Calculated properties

- Ba2PdSn [R3m]: r²SCAN+rVV10 calculated band gap with SOC 0.00 eV